TaPt3 on diamond(111)
functional: r2SCAN with HSE06 band edges
remark: this method failed its lab check
electron Schottky barrier: 4.22 eV
hole Schottky barrier: 1.08 eV

MoN on CdSe(000-1)
functional: r2SCAN with HSE06 band edges
remark: this method failed a lab check: a barrier's change between two contacts on one III–V crystal; this method failed a lab check: a barrier's change between two nitrides or other such compounds on Si or Ge
electron Schottky barrier: -0.412 eV
hole Schottky barrier: 1.83 eV

YRh2 on α-Ga2O3(0001)
functional: r2SCAN with HSE06 band edges
remark: this method failed its lab check
electron Schottky barrier: 0.36 eV
hole Schottky barrier: 4.26 eV

amorphous Sc0.6B0.4O1.5 on 4H-SiC
functional: r2SCAN with hybrid band edges
remark: a learned potential made the glass; this method failed a lab check: barrier for electrons
conduction band offset (Sc0.6B0.4O1.5 relative to 4H-SiC): 1.28 eV